We ran DFT-HSE06 on V6IrAl [Pm-3] and found that its min. optical phonon freq. at Γ (imag. as negative) is 142.9 cm⁻¹.